{"formula": "Y2MgVO6", "sg": "#12", "xc": "r²SCAN+U", "effective mass of electrons at an angle of 4° to the normal of the (100) plane [mₑ]": 4.1, "conduction-band effective mass along b [mₑ]": 6.4, "electron m* at 4° relative to the c axis [mₑ]": 6.6}
{"formula": "NaNbS2", "sg": "#194", "xc": "r2SCAN", "effective mass of conduction electrons within the a–b plane [mₑ]": 0.81, "me* along c [mₑ]": 0.46}
{"formula": "TlMnO3", "sg": "#15", "xc": "r²SCAN+U", "effective mass of electrons at an angle of 11° to the normal of the (100) plane [mₑ]": 0.31, "effective electron mass m*e (⊥ to that direction) [mₑ]": 0.53}
{"formula": "(NH4)2Nd2(CO3)(C2O4)3·2H2O", "sg": "#2", "xc": "r²SCAN+rVV10", "[01−1]-direction electron mass [mₑ]": 5.3, "electron effective mass at 5° from [011] [mₑ]": 14}
{"formula": "NaLiZnF4", "sg": "#63", "xc": "r2SCAN", "me* along c [mₑ]": 0.62, "conduction-band effective mass along b [mₑ]": 0.65, "electron effective mass me* along the a direction [mₑ]": 0.67}
{"formula": "Cs2TiSe4", "sg": "C2/m", "xc": "r²SCAN+rVV10", "effective mass of electrons at an angle of 6° to the normal of the (100) plane [mₑ]": 3.0, "electron m* at 6° relative to the c axis [mₑ]": 8.0, "conduction-band effective mass along b [mₑ]": 13}
{"formula": "CmP3O9·3H2O", "sg": "#174", "xc": "r2SCAN", "me* along c [mₑ]": 43}
{"formula": "Na3CePu3S8", "sg": "R-3m", "xc": "r²SCAN+rVV10", "effective mass of conduction electrons within the a–b plane [mₑ]": 50}
{"formula": "Hf2(PO4)2(SeO4)", "sg": "#9", "xc": "r2SCAN", "effective mass of electrons at an angle of 2° to the normal of the (100) plane [mₑ]": 0.73, "electron m* at 2° relative to the c axis [mₑ]": 9.6, "conduction-band effective mass along b [mₑ]": 13}
{"formula": "Cs2TiO2S", "sg": "#63", "xc": "r2SCAN", "me* along c [mₑ]": 0.80, "conduction-band effective mass along b [mₑ]": 1.7, "electron effective mass me* along the a direction [mₑ]": 1.7}
{"formula": "RbLi2TeCl", "sg": "#107", "xc": "r²SCAN+rVV10", "effective mass of conduction electrons within the a–b plane [mₑ]": 0.47, "me* along c [mₑ]": 0.44}
{"formula": "ordered Sn0.875Ge0.125O2", "sg": "#71", "xc": "r2SCAN", "me* along c [mₑ]": 0.20, "electron effective mass me* along the a direction [mₑ]": 0.24, "conduction-band effective mass along b [mₑ]": 0.24}
{"formula": "Na2AgPtO4", "sg": "#10", "xc": "r2SCAN", "[101]-direction electron mass [mₑ]": 2.1, "conduction-band effective mass along b [mₑ]": 5.3, "electron effective mass at 5° from [10−1] [mₑ]": 29}
{"formula": "tetragonal LaOF", "sg": "P4/nmm", "xc": "r2SCAN", "effective mass of conduction electrons within the a–b plane [mₑ]": 2.5, "me* along c [mₑ]": 8.3}
{"formula": "La3MnFeS7", "sg": "#173", "xc": "r2SCAN", "me* along c [mₑ]": 24}
{"formula": "Cs2Hg3Cl8", "sg": "C2/m", "xc": "r²SCAN+rVV10", "electron effective mass me* at 18° from the (001) normal [mₑ]": 0.66, "conduction-band effective mass along b [mₑ]": 0.71, "effective mass of electrons at an angle of 18° to the crystallographic a axis [mₑ]": 0.86}
{"formula": "Rb2KCdF5", "sg": "#71", "xc": "r2SCAN", "electron effective mass me* along the a direction [mₑ]": 0.51, "me* along c [mₑ]": 0.54, "conduction-band effective mass along b [mₑ]": 0.55}
{"formula": "Y4MgMn3O12", "sg": "#2", "xc": "r²SCAN+U", "electron effective mass at 10° from [1−10] [mₑ]": 0.99, "me* along c [mₑ]": 1.2, "electron effective mass at 13° from [110] [mₑ]": 1.6}
{"formula": "MnCrF5", "sg": "#15", "xc": "r²SCAN+U", "me* along c [mₑ]": 0.77}
{"formula": "Fr3La(AsO4)2", "sg": "P-3m1", "xc": "r2SCAN", "effective mass of conduction electrons within the a–b plane [mₑ]": 0.40, "me* along c [mₑ]": 0.38}
{"formula": "KBaSbS4", "sg": "P21/m", "xc": "r²SCAN+rVV10", "conduction-band effective mass along b [mₑ]": 0.44, "electron m* at 8° relative to the c axis [mₑ]": 0.58, "effective mass of electrons at an angle of 8° to the normal of the (100) plane [mₑ]": 1.1}
{"formula": "K2BaCd2Te4", "sg": "#12", "xc": "r²SCAN+rVV10", "conduction-band effective mass along b [mₑ]": 0.20, "electron effective mass me* at 3° from the (001) normal [mₑ]": 0.25, "effective mass of electrons at an angle of 3° to the crystallographic a axis [mₑ]": 0.33}
{"formula": "C14H14Cl2CoN4", "sg": "#4", "xc": "r²SCAN+rVV10", "electron effective mass me* along the a direction [mₑ]": 8.8}
{"formula": "SrCa2(TeO3)3", "sg": "#4", "xc": "r2SCAN", "electron effective mass me* along the a direction [mₑ]": 1.4, "conduction-band effective mass along b [mₑ]": 2.5}
{"formula": "barium metaborate", "sg": "#74", "xc": "r2SCAN", "conduction-band effective mass along b [mₑ]": 0.96, "electron effective mass me* along the a direction [mₑ]": 1.3, "me* along c [mₑ]": 2.5}
{"formula": "nitratine (nitrate of soda)", "xc": "r2SCAN", "effective mass of conduction electrons within the a–b plane [mₑ]": 1.9, "me* along c [mₑ]": 7.0}